First-principles data

At the r2SCAN+rVV10 level, WRuNbTe$_6$ (space group #2) shows a volume of the conventional unit cell of 942.1 Å³ and a number of formula units Z of 4.

According to rVV10, MoNbS$_4$ (space group #8) has a volume of the conventional unit cell of 229.3 Å³ and a number of atoms in the cell of 12.

According to r²SCAN, GaInSe$_3$ (space group #140) has a volume of the conventional unit cell (20 atoms) of 477.9 Å³.

At the rev-vdW-DF2 level, ordered CsSn$_{0.5}$Ge$_{0.5}$F$_3$ (space group #6) shows a volume of the conventional unit cell (10 atoms) of 233.5 Å³.

According to r²SCAN, Ti3C2N (space group Immm) has a volume of the conventional unit cell (Z = 2) of 119.3 Å³.

At the r2SCAN+rVV10 level, C$_3$H$_{11}$IN$_2$ (space group #14) shows a volume of the conventional unit cell of 671.2 Å³ and a number of formula units Z of 4.

At the r2SCAN+rVV10 level, C$_{10}$H$_{14}$N$_8$O$_5$ (space group #59) shows a volume of the conventional unit cell (Z = 2) of 593.5 Å³ and a volume per atom of 8.020 Å³.

At the HSE06 level, Sn$_{16}$Ti$_7$TeO$_{48}$ (space group #65) shows a volume of the conventional unit cell (Z = 2) of 1672 Å³.